Simulation summary

crystal; symmetry; case; theory; result
Sr2MnRhO6; #87; -; r2SCAN+U; "energy above hull (E_hull) 48 meV per atom; electronic density of states at the Fermi level N(EF) 0.38 per eV per atom; γ_band 9.0 mJ/(mol K²); density 6.15 g cm⁻³"
Sr3AgBiO6; #167; -; r²SCAN; "constant-volume heat capacity at 50 K 65 J/(mol K); constant-volume heat capacity at 100 K 135 J/(mol K); constant-volume heat capacity at 200 K 207 J/(mol K); constant-volume heat capacity at 298 K 238 J/(mol K); constant-volume heat capacity at 600 K 264 J/(mol K); constant-volume heat capacity at 1000 K 271 J/(mol K)"
Zr6FeCd5; Immm; on the lattice of Zr6FeZn5; PBEsol+DMFT; coefficient of the T-linear term in the electronic heat capacity 12.29 mJ/(mol K²)
Y3Ni7Si2; #166; -; r²SCAN; "energy above hull (E_hull) 48 meV per atom; E_coh 5.08 eV per atom; electronic density of states at the Fermi level N(EF) 0.71 per eV per atom; γ_band 20.0 mJ/(mol K²); density 7.02 g cm⁻³"
L12 TiPt3; Pm-3m; -3% uniaxial strain along [110]; PBEsol+DMFT; coefficient of the T-linear term in the electronic heat capacity 3.048 mJ/(mol K²)
KBa2WO6; P21/c; -; r²SCAN; "energy above hull (E_hull) 101 meV per atom; E_coh 5.51 eV per atom; electronic density of states at the Fermi level N(EF) 0.18 per eV per atom; γ_band 4.2 mJ/(mol K²); density 5.87 g cm⁻³; heat of formation with spin-orbit effects included -2.510 eV per atom"
PdNi6Si4; #156; on the lattice of PdNi6Ge4; PBEsol+DMFT; coefficient of the T-linear term in the electronic heat capacity 21.91 mJ/(mol K²)
HfPd6Au; #123; -; r²SCAN; "energy above hull (E_hull) 3 meV per atom; E_coh 4.81 eV per atom; electronic density of states at the Fermi level N(EF) 0.57 per eV per atom; γ_band 10.72 mJ/(mol K²); density 13.41 g cm⁻³; heat of formation with spin-orbit effects included -0.508 eV per atom"
VAsP; #12; -; r²SCAN; "energy above hull (E_hull) 75 meV per atom; E_coh 4.18 eV per atom; electronic density of states at the Fermi level N(EF) 0.13 per eV per atom; γ_band 0.90 mJ/(mol K²); density 5.90 g cm⁻³"
CoNiP; #216; -; r²SCAN; "energy above hull (E_hull) 0.0 meV per atom; E_coh 4.76 eV per atom; electronic density of states at the Fermi level N(EF) 0.41 per eV per atom; γ_band 2.91 mJ/(mol K²); density 7.18 g cm⁻³"
MgCdS2; P-4m2; -; r²SCAN; "vibrational entropy at 50 K 16.4 J/(mol K); vibrational entropy at 100 K 42.4 J/(mol K); vibrational entropy at 200 K 88.4 J/(mol K); vibrational entropy at 298 K 122.8 J/(mol K); vibrational entropy at 600 K 188.8 J/(mol K); vibrational entropy at 1000 K 238.8 J/(mol K)"
RuNiSi; Pnma; (001) surface, 10.4 Å film; PBEsol+DMFT; coefficient of the T-linear term in the electronic heat capacity 8.874 mJ/(mol K²)
Rh3VS4; P-43m; -; r²SCAN; "vibrational entropy at 50 K 35.2 J/(mol K); vibrational entropy at 100 K 81.6 J/(mol K); vibrational entropy at 200 K 166.4 J/(mol K); vibrational entropy at 298 K 232.0 J/(mol K); vibrational entropy at 600 K 361.6 J/(mol K); vibrational entropy at 1000 K 461.6 J/(mol K)"
CrAs2; C2/m; +4.5% uniaxial strain along [001]; PBEsol+DMFT; coefficient of the T-linear term in the electronic heat capacity 4.359 mJ/(mol K²)
MnIr3Pd; #44; on the lattice of MnCo3Pd; PBEsol+DMFT; coefficient of the T-linear term in the electronic heat capacity 14.415 mJ/(mol K²)
YNiCu2Zn; #44; -; r²SCAN; "energy above hull (E_hull) 81 meV per atom; E_coh 3.84 eV per atom; electronic density of states at the Fermi level N(EF) 0.52 per eV per atom; γ_band 6.15 mJ/(mol K²); density 7.21 g cm⁻³"